Calculated properties

μ-Ta₆Ni₇ was studied in r2SCAN+rVV10 (remark: with spin-orbit coupling), where its E_hull (compound itself excluded from the hull) equals 41 meV per atom.
K2Cd2AsI3 in P-4m2 was studied in r2SCAN+rVV10, where its E_hull (compound itself excluded from the hull) equals 44 meV per atom.
Bi₂In₂Se₅ in #164 was studied in r2SCAN+rVV10 (remark: with spin-orbit coupling), where its E_hull (compound itself excluded from the hull) equals 64 meV per atom.
Sn3SbAs2 in P-3m1 was studied in r2SCAN+rVV10, where its E_hull (compound itself excluded from the hull) equals 23 meV per atom and its total density of states (TDOS) at E_F equals 0.32 per eV per atom.
Within r2SCAN, Na₇EuBe₈SiO₄(AsO₄)₇ in #82 is found to have an E_hull (compound itself excluded from the hull) of 22 meV per atom.
Within HSE06+D3, PoTe₂ in #164 (remark: with spin-orbit coupling) is found to have an E_hull (compound itself excluded from the hull) of 69 meV per atom.